DFT results

DFT (r2SCAN) predicts that Dy1 Rh4 Tl3 [Im$\bar{3}$m, no. 229] has a unit cell volume (16 atoms) of 286.4 Å³.

r2SCAN+rVV10 gives Bi1 In3 Te2 [P3m1, no. 156] a unit cell volume (6 atoms) of 219.3 Å³.

r2SCAN+rVV10 gives Ge1 Pd3 [I4/mcm, no. 140] a unit cell volume of 235.0 Å³ and a number of formula units Z of 4.

MS-B86bl gives TaPtSi [Cmcm] a unit cell volume (12 atoms) of 181.3 Å³ and a volume per atom of 15.10 Å³.

r2SCAN+rVV10 gives AgInTe2 [Ibam] a unit cell volume (16 atoms) of 498.6 Å³.

PET-OMAD-S (machine-learned potential) gives gamma-CuBr [F-43m] a unit cell volume of 174.4 Å³ and a number of atoms in the cell of 8.

DFT (PBEsol) predicts that Cd1 Pb3 Se4 [R$\bar{3}$m, no. 166] has a unit cell volume (hexagonal axes, Z = 3) of 643.0 Å³.

DFT (r2SCAN) predicts that Rh3Be2Ge [P-3m1] has a unit cell volume of 70.14 Å³ and a number of atoms in the cell of 6.

PET-OMAD-S (machine-learned potential) gives Ga2 In1 La3 Rh2 [Amm2, no. 38] a unit cell volume of 372.1 Å³ and a number of formula units Z of 2.

DFT (PBE) predicts that Ge1 Pd3 Pt1 Si3 [Pm, no. 6] has a unit cell volume of 125.0 Å³ and a number of formula units Z of 1.

PET-OMAD-S (machine-learned potential) predicts that Li3Al2 [R-3m] has a unit cell volume (hexagonal axes, Z = 3) of 239.0 Å³ and a volume per atom of 15.93 Å³.

rSCAN predicts that SnGe3 [P3m1] has a unit cell volume of 103.8 Å³ and a number of formula units Z of 1.

DFT (PBEsol) gives O9 Pb2 Sn1 Zr3 [P$\bar{3}$m1, no. 164] a unit cell volume (15 atoms) of 214.2 Å³ and a volume per atom of 14.28 Å³.

DFT (r2SCAN) predicts that Cr1 Fe3 Sc2 [P6$_{3}$/mmc, no. 194] has a unit cell volume of 180.7 Å³ and a number of formula units Z of 2.

DFT (r2SCAN) gives Nb1 O3 Rb1 [P2/c, no. 13] a unit cell volume (Z = 8) of 696.4 Å³.

DFT (PBEsol) gives N2 Ti1 Zr1 [Pmmn, no. 59] a unit cell volume of 84.83 Å³ and a number of formula units Z of 2.